r2SCAN+rVV10 gives a Mg$_{2}$GeO$_{4}$ (110) (Fd-3m)/GaAs (110) (F-43m) junction an interfacial work of separation of 1.77 J m⁻², a shortest film–substrate distance of 1.86 Å and an interface dipole of 0.567 eV.
r2SCAN+rVV10 gives a ZnTe (110) (F-43m)/SrCl$_{2}$ (111) (Fm-3m) junction an interfacial work of separation of 0.272 J m⁻², a shortest film–substrate distance of 2.47 Å and an interface dipole of 0.345 eV.
r2SCAN+rVV10 predicts that the Fe (110)–BiOCl (001) (matlockite structure) interface (remark: this method failed a lab check: a work of adhesion's change between two substrates) has an interfacial work of separation of 0.660 J m⁻², a work of adhesion (capped at twice the metal surface energy) of 0.656 J m⁻² and a Young contact angle θ$_{Y}$ of 140 °.
r2SCAN+rVV10 gives Fm-3m VN(100) on Immm Li2PdO2(011) (remark: this method failed a lab check: work of separation) an interfacial work of separation of 1.07 J m⁻².
r2SCAN+rVV10 predicts that I4/mmm ZrAl3(101) on Fm-3m TiN(100), fit 2 has an interfacial work of separation of 1.85 J m⁻², a shortest film–substrate distance of 1.94 Å and a CPD of 1.45 eV.
r2SCAN+rVV10 predicts that a PtGeSe (010) (Pca2$_{1}$)/ZnGa$_{2}$Te$_{4}$ (100) (I-4) junction has an interfacial work of separation of 0.466 J m⁻², a shortest film–substrate distance of 2.70 Å and an interface dipole of 0.601 eV.
r2SCAN+rVV10 predicts that a CdTe (110) (F-43m)/Ca$_{2}$SnO$_{4}$ (101) (Pbam) junction has an interfacial work of separation of 0.645 J m⁻², a shortest film–substrate distance of 2.19 Å and an interface dipole of 1.07 eV.
r2SCAN+rVV10 gives R-3c Zr3O(0001) on Pmc21 ScAlN2(100) [wurtzite (11-20)] (remark: this method failed a lab check: work of separation) an interfacial work of separation of 3.23 J m⁻².